First-principles data

[DFT (r2SCAN)] Ta5NbSn2 [P-4m2]: distance between the nearest tantalum and niobium atoms = 2.63 Å, closest Ta–Ta contact distance = 2.63 Å, distance between the nearest tantalum and tin atoms = 2.95 Å
[MS2] Heusler HfCo2Sn [Fm-3m]: theoretical VBM–CBM gap = 0.00 eV